[r2SCAN meta-GGA] SrAg3Al2 in Cmcm, neutral Ag vacancy (8-fold site), 24-atom cell: mean outward shift of the defect site's first shell of neighbours = -0.030 Å, largest shift of a host atom = 0.194 Å
[r²SCAN+rVV10] non-crystalline TiO₂–SiO₂ (74 mol% TiO₂, 26 mol% SiO₂) (remark: a learned potential made the glass): density = 3.332 g/cm³, Young's modulus = 93.0 GPa, mean coordination of the cations = 4.95, mean bond length = 1.848 Å, formation energy = -3.18 eV/atom
[r²SCAN+rVV10] Ca4LaY3Se8 in R-3m: plasma frequency = 4.03 eV, rms Fermi velocity = 6.47 ×10⁵ m/s, resistivity times mean free path = 20.5 ×10⁻¹⁶ Ω m², lowest plasma frequency = 3.31 eV, highest plasma frequency = 4.35 eV, resistivity times mean free path along best axis = 17.9 ×10⁻¹⁶ Ω m²
[r²SCAN+rVV10] C₂H₆AlBr₃Te in Pbcm: energy above hull = 56 meV/atom, cohesive energy = 3.56 eV/atom, density = 3.07 g/cm³, formation energy with spin-orbit coupling = -0.473 eV/atom
[r2SCAN meta-GGA] Sc₃Mg₂Rh in Cmmm: nearest neighbours (Sc–Rh) = 2.80 Å, nearest neighbours (Sc–Mg) = 2.90 Å
[vdW-DF3-opt2] MgO in Fm-3m: bulk modulus = 157 GPa; vs measured: bulk modulus 160.3 GPa (periclase)
[r²SCAN with HSE06 band edges] SrHfO₃ in Pnma, strontium vacancy defect: transition level above valence band (+2/+1) = 0.55 eV, transition level below conduction band (+2/+1) = 5.31 eV, transition level above valence band (-1/-2) = 1.09 eV, transition level below conduction band (-1/-2) = 4.77 eV
[r2SCAN meta-GGA] Ag2Mg2SeO6 in C2/m, (001) surface, ending in half a plane of Ag over 3 O: empty surface states below conduction bottom = 0.52 eV, tensile surface stress averaged over directions = 0.0 N/m
[HSE06 hybrid DFT] RbCu₂AuS₂ in C2/m: calculated least direct gap = 2.63 eV, calculated band gap with spin-orbit coupling = 2.13 eV, calculated least direct gap with spin-orbit coupling = 2.52 eV
[r²SCAN shifted to the HSE06 gap] LiZnInF₆ in P4₂nm: onset of direct absorption at 1 per μm = 7.22 eV, calculated onset above band gap = 0.68 eV, onset of direct absorption at 10 per μm = 8.04 eV, direct absorption at 589 nm = 0.00 per μm, efficiency of an ideal solar cell 0.5 μm thick by direct absorption = 0.0 %
[r2SCAN meta-GGA] Mg₆ZnBi in Amm2: states at the Fermi level = 0.35 per eV per atom
[HSE06 hybrid DFT] BN in P6₃/mmc: calculated band gap = 5.51 eV; vs measured: BN (hexagonal, P63/mmc): band gap 6.4 eV (approximate)